Simulation summary

Task: estimate the MGGAC result for TiRh4Zn2Ge (space group P4/mmm).
Answer: density of states N(E) averaged over approximately EF ± 0.2 eV 0.289 states/eV per atom

Task: estimate the SOGGA result for IrPdCuGa (space group F-43m) (-2% biaxial strain in the (001) plane).
Answer: density of states N(E) averaged over approximately EF ± 0.2 eV 0.348 states/eV per atom, ⟨vF⟩ 5.815 10⁵ m/s, E_strained − E_unstrained 5.308 meV per atom and average in-plane normal stress (+ tensile, − compressive) -3.090 GPa

Task: estimate the AM05 result for Rh2Ni7 (space group Fmmm).
Answer: density of states N(E) averaged over approximately EF ± 0.2 eV 1.490 states/eV per atom, spin polarization P close to the Fermi level -54.14 % and maximum spin magnetic moment on a single atom 0.720 μB

Q: What does OFR2 give for LaPd4Al3 (space group R-3m)?
A: The density of states N(E) averaged over approximately EF ± 0.2 eV is 0.475 states/eV per atom.

Task: estimate the PBEsol result for V5RhAl2 (space group P-4m2).
Answer: density of states N(E) averaged over approximately EF ± 0.2 eV 0.787 states/eV per atom

Q: What does HSE06 give for Al2In2N2PAs (space group Pmm2) ((100) biaxial strain, ε∥ = +2%, ε⊥ = 0)?
A: The density of states N(E) averaged over approximately EF ± 0.2 eV is 0.072 states/eV per atom, the E_strained − E_unstrained is 10.50 meV per atom and the average in-plane normal stress (+ tensile, − compressive) is 4.553 GPa.

Q: What does LDA give for Laves phase CsBi2 (remark: doubtful)?
A: The density of states N(E) averaged over approximately EF ± 0.2 eV is 0.741 states/eV per atom.

Q: What does HSE12s give for Ta2NbIr (space group Fm-3m)?
A: The density of states N(E) averaged over approximately EF ± 0.2 eV is 0.234 states/eV per atom and the ⟨vF⟩ is 3.585 10⁵ m/s.